When La$_{4}$CoZn (F$\bar{4}$3m) is calculated with r²SCAN, the energy of formation is -0.1 eV/atom.
We ran r2SCAN+U on MgTi$_{7}$V$_{7}$O$_{24}$(SO$_{4}$) (P1) and found that its volume is 12 Å³/atom.